DFT results

Q: What does DFT-r2SCAN give for TaPd<sub>3</sub> [No. 59]?
A: The cell volume V (Z = 2) is 121.8 Å³.

Q: What does DFT-PBE give for PbCdSeTe [R3m]?
A: The cell volume V (hexagonal axes) is 351.1 Å³, the number of formula units Z is 3 and the volume per atom is 29.26 Å³.

Q: What does r2SCAN+rVV10 give for RbBS<sub>2</sub> [No. 167]?
A: The cell volume V (hexagonal axes) is 1910 Å³ and the number of formula units Z is 18.

Task: estimate the DFT-r2SCAN result for Ta4CuPtAl4 [Amm2].
Answer: cell volume V (20 atoms) 314.8 Å³

Task: estimate the DFT-PBE result for CaMgCl<sub>4</sub> [No. 123].
Answer: cell volume V 142.8 Å³ and number of formula units Z 1

Task: estimate the DFT-PBEsol result for Ag8Te3Se [P1].
Answer: cell volume V 256.3 Å³ and number of formula units Z 1

Task: estimate the DFT-r2SCAN result for IrGe [No. 62].
Answer: cell volume V 125.2 Å³ and number of atoms in the cell 8

Q: What does DFT-PBEsol give for MoMnFeGa [P-43m]?
A: The cell volume V is 194.3 Å³, the number of atoms in the cell is 16 and the volume per atom is 12.15 Å³.

Q: What does PET-OMat-S (machine-learned potential) give for wurtzite InN [P63mc]?
A: The cell volume V (4 atoms) is 64.35 Å³.

Task: estimate the r2SCAN+rVV10 result for TaNb2WSe8 [Imm2].
Answer: cell volume V 522.7 Å³ and number of atoms in the cell 24

Task: estimate the DFT-PBEsol result for LaIrNi [No. 187].
Answer: cell volume V (3 atoms) 59.45 Å³ and volume per atom 19.82 Å³

Q: What does DFT-PBEsol give for VGeGa [Fdd2]?
A: The cell volume V (24 atoms) is 343.4 Å³.